Calculated properties

the lanthanum cobalt tin carbide La21Co8Sn7C12 (space group Fm-3m) was studied in r2SCAN, where its calculated electronic band gap equals 0.00 eV.
Within r2SCAN, La2NF (space group R-3m) is found to have a small-sphere absorption in water over the 400–700 nm range of 46 μm²/μm³ and a small-sphere absorption in water over the 700–1350 nm range of 6.4 μm²/μm³.
ordered LaZnAl0.75In0.25 (space group Pm) ([100] axis strained uniaxially by -1.5%) was studied in HISS, where its density of states within about 0.4 eV of the Fermi energy equals 0.411 states/eV per atom, its energy relative to the unstrained structure equals 1.622 meV atom⁻¹ and its applied uniaxial stress (σ > 0 for tension) equals -1.492 GPa.
Within HSE06, CsK2CuO2 (space group Pnnm) is found to have a calculated Eg (direct) of 3.18 eV and a calculated band gap in the presence of spin-orbit coupling of 3.02 eV.
Within r²SCAN+rVV10, the tin antimonide Sn8Sb3 (space group R-3m) is found to have an interband ε2 at 3 eV of 4.3 and an interband ε2 at 5 eV of 3.8.
Within r²SCAN+U, the manganese scandium oxide MnScO3 (space group P21/c) is found to have an EFG tensor eigenvalue Vzz for Sc of 4.66 ×10²¹ V/m², an EFG asymmetry parameter η at the Sc site of 0.78, an absolute value of eQV_zz/h at the scandium nucleus of 24.8 MHz and a Sc NQR frequency ν_NQR (highest line) of 4.96 MHz.
Within r2SCAN, NbRuRhAu intermetallic (space group Pmmm) is found to have a distance between the nearest niobium and ruthenium atoms of 2.74 angstrom and a distance between the nearest rhodium and gold atoms of 2.74 angstrom.
Within r2SCAN, MnNi2Zn intermetallic (space group Fm-3m) is found to have a reflectance dip wavelength of 420 nm and a reflectance at the dip of 38 %.
Within r²SCAN+rVV10 shifted to the HSE06 gap, MgBi intermetallic (space group P212121) is found to have a long-wavelength refractive index of 4.96, a high-frequency dielectric constant of 24.6, an index of refraction at 589 nm of 3.89, a zero-frequency electronic birefringence Δn(0) of 1.395, a birefringence value (Δn) at λ = 589 nm of 0.434 and a direct optical absorption onset E_onset at 1 μm⁻¹ of 0.45 eV.
MnFe7(PO4)8 (space group Pm) was studied in r²SCAN+U, where its rigidity modulus equals 52 GPa and its Young's modulus equals 121 GPa.
Within r2SCAN, Sr2P2S6 (space group P21/c) (remark: without LO-TO splitting) is found to have a highest Γ-point phonon frequency of 612 cm⁻¹.
ordered Sr0.5Ca0.5ZnSn (space group P-3m1) was studied in HSE06, where its calculated electronic band gap equals 0.00 eV.